crystal, space group, method, result
barium silver tin sulfide BaAgSn₂S₆, "C2/c, monoclinic", r²SCAN+rVV10, cell volume V (Z = 4) 1032 Å³
GaBP2, P-4m2, WC, cell volume V 62.94 Å³; number of atoms in the cell 4; volume per atom 15.74 Å³